Computed values

Q: What does r²SCAN give for Ca2MnPd3As4 (calcium manganese palladium arsenide) (P-4m2, No. 115)?
A: The energy above hull is 51 meV/atom, the cohesive energy is 3.91 eV/atom, the states at Fermi level is 0.39 per eV per atom, the unenhanced Sommerfeld coefficient is 9.1 mJ/(mol K²) and the density is 6.55 g/cm³.

Q: What does r²SCAN, harmonic, at constant volume give for Fe3Cd2B (P4132)?
A: The harmonic heat capacity at 298 K by r2SCAN is 135.6 J/(mol K).

Q: What does r²SCAN give for ZrTiGe (P4/nmm)?
A: The energy above hull is 0.0 meV/atom, the cohesive energy is 5.58 eV/atom, the states at Fermi level is 0.45 per eV per atom, the unenhanced Sommerfeld coefficient is 3.15 mJ/(mol K²) and the density is 6.43 g/cm³.

Q: What does PET-MAD, harmonic, on a structure that the potential relaxed and DFT didn't give for GaHfSbO6 (P321)?
A: The ratio of the lowest phonon gap's upper edge to its lower (1 if there is no gap) by a learned potential is 1, the zero-point energy by a learned potential is 71.5 meV per atom and the vibrational entropy at 298 K by a learned potential is 155.7 J/(mol K).